BaFeTaO₅ (P-1)
functional: r2SCAN+U
volume: 13.7 Å³ per atom

CaPd₃Au₂ (P6/mmm)
functional: hybrid DFT (HSE06)
formation energy: -0.51 eV per atom